Simulation summary

r2SCAN+SOC predicts that Ag2CuPTe4 [I-4] (remark: The undoped crystal's own electrons and holes change the coefficient by 10 μV/K or more up to 10¹⁹ per cm³ at 300 K, up to 10²⁰ at 600 K and up to 10²⁰ at 900 K, and the second set's often at heavier doping and lower temperature too. Those values hang on the overlap, and on giving electrons and holes the same relaxation time. r2SCAN can close a real gap. HSE06 gives these bands a gap of 0.37 eV) has an intrinsic Seebeck coefficient along the a axis at 300 K of -11 uV/K, an intrinsic Seebeck coefficient along the a axis at 600 K of -4 uV/K, an intrinsic Seebeck coefficient along the a axis at 900 K of 6 uV/K, a Seebeck coefficient along c at zero doping and T = 300 K of 20 uV/K, a Seebeck coefficient along c at zero doping and T = 600 K of 51 uV/K and a Seebeck coefficient along c at zero doping and T = 900 K of 87 uV/K.
r2SCAN meta-GGA gives Sr2PtAg2 [Cmcm] a formation energy of -0.49 eV/atom.
r2SCAN meta-GGA predicts that RbBe2B2O4(BO3) [Pmn2_1] has a static dielectric constant of 5.3.
rev-vdW-DF2 predicts that GeIBr [P-3m1] (superlattice period 2 + 2) has a volume of 32.6 Å³/atom.
r2SCAN meta-GGA predicts that Nb2CoB2 [P4/mbm] has a μ_Nb of 0.13 μ_B and a μ_Co of 1.70 μ_B.
r2SCAN meta-GGA predicts that SrYLuH8 [Pmm2] (superlattice period 2 + 2) has a mean separation ⟨d⟩ between lutetium and its 8 closest neighbors of 2.168 Å.
DFT-LDA predicts that Sn2BiNbO6 [R3] has a harmonic average of the effective mass of holes over crystal directions of 0.604 m₀.
r2SCAN+rVV10 gives C11H19NO6 [P-1] a conduction-band effective mass at 18° from the c axis of 23 m₀ and an electron effective mass at 22° from the normal to the ac plane of 30 m₀.